DFT results

- CrLaO6Te in P-31c, No. 163: r2SCAN+U m* of holes parallel to the (001) plane 7.5 mₑ, effective hole mass along the crystallographic c axis 21 mₑ